Researchers measured ZrFe2 and found that its bulk modulus is 148.2 GPa.

Researchers measured Al2La and found that its bulk modulus is 69 GPa.